BaSr2ZrO5 (Immm), holes | HSE06 + spin-orbit coupling | Seebeck coefficient at 300 K (doping 1e+18 per cm³): 745 μV/K | Seebeck coefficient at 300 K (doping 1e+19 per cm³): 546 μV/K | Seebeck coefficient at 300 K (doping 1e+20 per cm³): 349 μV/K | Seebeck coefficient at 300 K (doping 1e+21 per cm³): 160 μV/K
Al3O3(PO4) (R3m), n-type conduction | r2SCAN + spin-orbit coupling | Seebeck coefficient at 300 K (doping 1e+18 per cm³): -387 μV/K | Seebeck coefficient at 300 K (doping 1e+19 per cm³): -198 μV/K | Seebeck coefficient at 300 K (doping 1e+20 per cm³): -60 μV/K
RbAuO2 (Cmcm), holes | HSE06 + spin-orbit coupling | Seebeck coefficient at 300 K (doping 1e+18 per cm³): 722 μV/K | Seebeck coefficient at 300 K (doping 1e+19 per cm³): 524 μV/K | Seebeck coefficient at 300 K (doping 1e+20 per cm³): 326 μV/K | Seebeck coefficient at 300 K (doping 1e+21 per cm³): 136 μV/K
IrAsSe (Pca21), holes | HSE06 + spin-orbit coupling | Seebeck coefficient at 300 K (doping 1e+18 per cm³): 586 μV/K | Seebeck coefficient at 300 K (doping 1e+19 per cm³): 391 μV/K | Seebeck coefficient at 300 K (doping 1e+20 per cm³): 212 μV/K | Seebeck coefficient at 300 K (doping 1e+21 per cm³): 68 μV/K
fluor-topaz (Al2SiO4F2), n-type conduction | HSE06 + spin-orbit coupling | Seebeck coefficient at 300 K (doping 1e+18 per cm³): -391 μV/K | Seebeck coefficient at 300 K (doping 1e+19 per cm³): -201 μV/K | Seebeck coefficient at 300 K (doping 1e+20 per cm³): -62 μV/K
Ag2BeSnS4 (I-4), n-type conduction | r2SCAN + spin-orbit coupling | Seebeck coefficient at 300 K (doping 1e+18 per cm³): -300 μV/K | Seebeck coefficient at 300 K (doping 1e+19 per cm³): -127 μV/K | Seebeck coefficient at 300 K (doping 1e+20 per cm³): -35 μV/K
K2Au2SnS4 (P-1), n-type conduction | HSE06 + spin-orbit coupling | Seebeck coefficient at 300 K (doping 1e+18 per cm³): -398 μV/K | Seebeck coefficient at 300 K (doping 1e+19 per cm³): -209 μV/K | Seebeck coefficient at 300 K (doping 1e+20 per cm³): -67 μV/K | Seebeck coefficient at 300 K (doping 1e+21 per cm³): -38 μV/K
BaCaTa2O7 (Immm), n-type conduction | HSE06 + spin-orbit coupling | Seebeck coefficient at 300 K (doping 1e+18 per cm³): -496 μV/K | Seebeck coefficient at 300 K (doping 1e+19 per cm³): -298 μV/K | Seebeck coefficient at 300 K (doping 1e+20 per cm³): -117 μV/K | Seebeck coefficient at 300 K (doping 1e+21 per cm³): -23 μV/K
In4SiS4 (Cc), holes | HSE06 + spin-orbit coupling | Seebeck coefficient at 300 K (doping 1e+18 per cm³): 536 μV/K | Seebeck coefficient at 300 K (doping 1e+19 per cm³): 340 μV/K | Seebeck coefficient at 300 K (doping 1e+20 per cm³): 156 μV/K | Seebeck coefficient at 300 K (doping 1e+21 per cm³): 34 μV/K
Ta3O7F (Cmmm), holes | r2SCAN + spin-orbit coupling | Seebeck coefficient at 300 K (doping 1e+18 per cm³): 693 μV/K | Seebeck coefficient at 300 K (doping 1e+19 per cm³): 495 μV/K | Seebeck coefficient at 300 K (doping 1e+20 per cm³): 299 μV/K | Seebeck coefficient at 300 K (doping 1e+21 per cm³): 114 μV/K
LiLa4CuO8 (Cmmm), n-type conduction | HSE06 + spin-orbit coupling | Seebeck coefficient at 300 K (doping 1e+18 per cm³): -667 μV/K | Seebeck coefficient at 300 K (doping 1e+19 per cm³): -469 μV/K | Seebeck coefficient at 300 K (doping 1e+20 per cm³): -270 μV/K | Seebeck coefficient at 300 K (doping 1e+21 per cm³): -82 μV/K
Ba2ZnZrS5 (Cmc2_1), n-type conduction | HSE06 + spin-orbit coupling | Seebeck coefficient at 300 K (doping 1e+18 per cm³): -488 μV/K | Seebeck coefficient at 300 K (doping 1e+19 per cm³): -293 μV/K | Seebeck coefficient at 300 K (doping 1e+20 per cm³): -121 μV/K | Seebeck coefficient at 300 K (doping 1e+21 per cm³): -18 μV/K
MgCd2ZnTe4 (I-4), electrons | HSE06 + spin-orbit coupling | Seebeck coefficient at 300 K (doping 1e+18 per cm³): -237 μV/K | Seebeck coefficient at 300 K (doping 1e+19 per cm³): -84 μV/K | Seebeck coefficient at 300 K (doping 1e+20 per cm³): -23 μV/K
CsSmS2 (P6_3/mmc), n-type conduction | hybrid DFT (HSE06) | Seebeck coefficient at 300 K (doping 1e+18 per cm³): -517 μV/K | Seebeck coefficient at 300 K (doping 1e+19 per cm³): -321 μV/K | Seebeck coefficient at 300 K (doping 1e+20 per cm³): -142 μV/K | Seebeck coefficient at 300 K (doping 1e+21 per cm³): -34 μV/K
Rb2P2S6 (Immm), holes | r2SCAN + spin-orbit coupling | Seebeck coefficient at 300 K (doping 1e+18 per cm³): 629 μV/K | Seebeck coefficient at 300 K (doping 1e+19 per cm³): 430 μV/K | Seebeck coefficient at 300 K (doping 1e+20 per cm³): 234 μV/K | Seebeck coefficient at 300 K (doping 1e+21 per cm³): 56 μV/K
MgOs3B4 (Cmcm), n-type conduction | HSE06 + spin-orbit coupling | Seebeck coefficient at 300 K (doping 1e+18 per cm³): -1 μV/K | Seebeck coefficient at 300 K (doping 1e+19 per cm³): -1 μV/K | Seebeck coefficient at 300 K (doping 1e+20 per cm³): 0 μV/K | Seebeck coefficient at 300 K (doping 1e+21 per cm³): 2 μV/K
Cs3AlGe2O7 (C2/c), n-type conduction | HSE06 + spin-orbit coupling | Seebeck coefficient at 300 K (doping 1e+18 per cm³): -378 μV/K | Seebeck coefficient at 300 K (doping 1e+19 per cm³): -190 μV/K | Seebeck coefficient at 300 K (doping 1e+20 per cm³): -57 μV/K
BeSiSb2 (I-42d), holes | HSE06 + spin-orbit coupling | Seebeck coefficient at 300 K (doping 1e+18 per cm³): 394 μV/K | Seebeck coefficient at 300 K (doping 1e+19 per cm³): 206 μV/K | Seebeck coefficient at 300 K (doping 1e+20 per cm³): 71 μV/K
Sn6SiO8 (F-43m), n-type conduction | r2SCAN + spin-orbit coupling | Seebeck coefficient at 300 K (doping 1e+18 per cm³): -519 μV/K | Seebeck coefficient at 300 K (doping 1e+19 per cm³): -323 μV/K | Seebeck coefficient at 300 K (doping 1e+20 per cm³): -143 μV/K | Seebeck coefficient at 300 K (doping 1e+21 per cm³): -38 μV/K
MgGe2Se3 (Immm), n-type conduction | HSE06 + spin-orbit coupling | Seebeck coefficient at 300 K (doping 1e+18 per cm³): -423 μV/K | Seebeck coefficient at 300 K (doping 1e+19 per cm³): -247 μV/K | Seebeck coefficient at 300 K (doping 1e+20 per cm³): -136 μV/K | Seebeck coefficient at 300 K (doping 1e+21 per cm³): -47 μV/K
Ba2Cu2TeSF2 (P4mm), holes | HSE06 + spin-orbit coupling | Seebeck coefficient at 300 K (doping 1e+18 per cm³): 505 μV/K | Seebeck coefficient at 300 K (doping 1e+19 per cm³): 307 μV/K | Seebeck coefficient at 300 K (doping 1e+20 per cm³): 121 μV/K | Seebeck coefficient at 300 K (doping 1e+21 per cm³): 47 μV/K
AgHg2AlSe4 (I-42m), holes | r2SCAN + spin-orbit coupling (remark: The undoped crystal's own electrons and holes change the coefficient by 10 μV/K or more up to 10¹⁹ per cm³ at 600 K and up to 10²⁰ at 900 K, and the second set's often at heavier doping and lower temperature too. Those values, of which some even have their sign reversed, hang on the gap, and on giving electrons and holes the same relaxation time. r2SCAN usually makes a gap too narrow. HSE06 gives these bands a gap of 0.93 eV) | Seebeck coefficient at 300 K (doping 1e+18 per cm³): 598 μV/K | Seebeck coefficient at 300 K (doping 1e+19 per cm³): 402 μV/K | Seebeck coefficient at 300 K (doping 1e+20 per cm³): 223 μV/K | Seebeck coefficient at 300 K (doping 1e+21 per cm³): 97 μV/K
Ca6Si2NF (Fm-3m), n-type conduction | r2SCAN + spin-orbit coupling (remark: The undoped crystal's own electrons and holes change the coefficient by 10 μV/K or more up to 10¹⁸ per cm³ at 600 K and up to 10¹⁹ at 900 K, and the second set's often at heavier doping and lower temperature too. Those values, of which some even have their sign reversed, hang on the gap, and on giving electrons and holes the same relaxation time. r2SCAN usually makes a gap too narrow. HSE06 gives these bands a gap of 0.66 eV) | Seebeck coefficient at 300 K (doping 1e+18 per cm³): -345 μV/K | Seebeck coefficient at 300 K (doping 1e+19 per cm³): -166 μV/K | Seebeck coefficient at 300 K (doping 1e+20 per cm³): -56 μV/K
zinc-blende BeS (F-43m), holes | r2SCAN + spin-orbit coupling | Seebeck coefficient at 300 K (doping 1e+18 per cm³): 568 μV/K | Seebeck coefficient at 300 K (doping 1e+19 per cm³): 372 μV/K | Seebeck coefficient at 300 K (doping 1e+20 per cm³): 193 μV/K | Seebeck coefficient at 300 K (doping 1e+21 per cm³): 67 μV/K
Ba2PdF6 (Cmce), n-type conduction | r2SCAN + spin-orbit coupling (remark: The electrons are so heavy that they may hop rather than move in bands, which the calculation assumes) | Seebeck coefficient at 300 K (doping 1e+18 per cm³): -796 μV/K | Seebeck coefficient at 300 K (doping 1e+19 per cm³): -598 μV/K | Seebeck coefficient at 300 K (doping 1e+20 per cm³): -399 μV/K | Seebeck coefficient at 300 K (doping 1e+21 per cm³): -196 μV/K
BiInS2 (R-3m), holes | r2SCAN + spin-orbit coupling (remark: The undoped crystal's own electrons and holes change the coefficient by 10 μV/K or more up to 10²¹ per cm³ at 300 K, up to 10²¹ at 600 K and up to 10²¹ at 900 K, and the second set's often at heavier doping and lower temperature too. Those values, of which some even have their sign reversed, hang on the overlap, and on giving electrons and holes the same relaxation time. r2SCAN can close a real gap. HSE06 gives these bands no gap) | Seebeck coefficient at 300 K (doping 1e+20 per cm³): -2 μV/K | Seebeck coefficient at 300 K (doping 1e+21 per cm³): -2 μV/K
rhombohedral BiAlO3 (R3c), electrons | HSE06 + spin-orbit coupling | Seebeck coefficient at 300 K (doping 1e+18 per cm³): -490 μV/K | Seebeck coefficient at 300 K (doping 1e+19 per cm³): -293 μV/K | Seebeck coefficient at 300 K (doping 1e+20 per cm³): -117 μV/K | Seebeck coefficient at 300 K (doping 1e+21 per cm³): -29 μV/K
ordered MgSe0.2S0.8 (I4/mmm), holes | r2SCAN + spin-orbit coupling | Seebeck coefficient at 300 K (doping 1e+18 per cm³): 588 μV/K | Seebeck coefficient at 300 K (doping 1e+19 per cm³): 392 μV/K | Seebeck coefficient at 300 K (doping 1e+20 per cm³): 210 μV/K | Seebeck coefficient at 300 K (doping 1e+21 per cm³): 79 μV/K
K3Ta3O6(BO3)2 (P-62m), n-type conduction | HSE06 + spin-orbit coupling | Seebeck coefficient at 300 K (doping 1e+18 per cm³): -434 μV/K | Seebeck coefficient at 300 K (doping 1e+19 per cm³): -242 μV/K | Seebeck coefficient at 300 K (doping 1e+20 per cm³): -92 μV/K | Seebeck coefficient at 300 K (doping 1e+21 per cm³): -29 μV/K
Ba3Te2O9 (P6_3/mmc), n-type conduction | r2SCAN + spin-orbit coupling | Seebeck coefficient at 300 K (doping 1e+18 per cm³): -402 μV/K | Seebeck coefficient at 300 K (doping 1e+19 per cm³): -214 μV/K | Seebeck coefficient at 300 K (doping 1e+20 per cm³): -71 μV/K
LiMgVO4 (Cmcm), holes | r2SCAN + spin-orbit coupling | Seebeck coefficient at 300 K (doping 1e+18 per cm³): 605 μV/K | Seebeck coefficient at 300 K (doping 1e+19 per cm³): 408 μV/K | Seebeck coefficient at 300 K (doping 1e+20 per cm³): 221 μV/K | Seebeck coefficient at 300 K (doping 1e+21 per cm³): 97 μV/K
HfSn2F8 (C2/m), n-type conduction | HSE06 + spin-orbit coupling | Seebeck coefficient at 300 K (doping 1e+18 per cm³): -648 μV/K | Seebeck coefficient at 300 K (doping 1e+19 per cm³): -450 μV/K | Seebeck coefficient at 300 K (doping 1e+20 per cm³): -254 μV/K | Seebeck coefficient at 300 K (doping 1e+21 per cm³): -77 μV/K